Calculated properties

LiPd2Tl (space group #139), (101) face, outermost layer Li, subsurface Pd by r²SCAN -> E_vac − EF 2.80 eV